Calculated properties

According to mBEEF, orthorhombic AgH2PO4 in Fdd2, no. 43 (remark: doubtful: it includes the strain energy of another functional's geometry) has a formation energy per atom of -1.55 eV/atom.

At the r²SCAN level, trigonal GaAl5P5Sb in P3m1, no. 156 shows a formation energy per atom of -0.58 eV/atom.

According to GGA-PBEsol, tetragonal LiCuHgSnS4 in I-4, no. 82 has a formation energy per atom of -0.55 eV/atom.

According to PBE+D3, rhombohedral Ca2N in R-3m, no. 166 has a formation energy per atom of -0.83 eV/atom.